When intermetallic Cu7Ag (space group Fm-3m, no. 225) is calculated with r2SCAN, the ω_p is 8.80 eV, the rms band velocity at the Fermi level is 11.2 ×10⁵ m/s and the bulk resistivity × electron mean free path is 7.57 ×10⁻¹⁶ Ω m².

We ran r2SCAN on Sc2TiCo5Si2 (space group P4/mbm) and found that its ω_p is 2.67 eV, its rms band velocity at the Fermi level is 4.26 ×10⁵ m/s, its bulk resistivity × electron mean free path is 31.7 ×10⁻¹⁶ Ω m², its lowest Drude plasma frequency is 2.03 eV, its largest intraband plasma frequency is 3.63 eV and its ρλ product along the best axis is 18.4 ×10⁻¹⁶ Ω m².

We ran r2SCAN on intermetallic Zr2AgZn16 (space group R3m, no. 160) and found that its ω_p is 3.85 eV, its rms band velocity at the Fermi level is 6.10 ×10⁵ m/s, its bulk resistivity × electron mean free path is 21.1 ×10⁻¹⁶ Ω m², its lowest Drude plasma frequency is 3.84 eV, its largest intraband plasma frequency is 3.87 eV and its ρλ product along the best axis is 20.7 ×10⁻¹⁶ Ω m².

We ran r2SCAN on intermetallic Y5HfIr6 (space group Cmmm, no. 65) and found that its ω_p is 4.47 eV, its rms band velocity at the Fermi level is 6.34 ×10⁵ m/s, its bulk resistivity × electron mean free path is 17.5 ×10⁻¹⁶ Ω m², its lowest Drude plasma frequency is 3.24 eV, its largest intraband plasma frequency is 6.23 eV and its ρλ product along the best axis is 10.3 ×10⁻¹⁶ Ω m².